Computed values

- low-temperature monoclinic BaBiO3 [P21/c]: HSE06 + SOC undoped Seebeck coefficient at 600 K -160 uV/K, undoped Seebeck coefficient at 900 K -114 uV/K
- orthorhombic Na2AuAs [Cmcm]: r²SCAN + SOC (remark: The undoped crystal's own electrons and holes change the coefficient by 10 μV/K or more up to 10¹⁹ per cm³ at 600 K and up to 10¹⁹ at 900 K, and the second set's often at heavier doping and lower temperature too. Those values, of which some even have their sign reversed, hang on the gap, and on giving electrons and holes the same relaxation time. r2SCAN usually makes a gap too narrow. HSE06 gives these bands a gap of 0.69 eV) undoped thermopower at room temperature with ∇T along c -51 uV/K, undoped thermopower at 600 K with ∇T along c -69 uV/K, undoped thermopower at 900 K with ∇T along c -84 uV/K